Computed values

Compound & Space group & Method & Result \\
\hline
V4SnN2O & P-6m2 & PET-OMat-S (machine-learned potential) & unit-cell volume (8 atoms) 93.63 Å³; volume per atom 11.70 Å³ \\
Ca(N3)2 & Fddd & r2SCAN & volume of the unit cell (Z = 8) 736.4 Å³ \\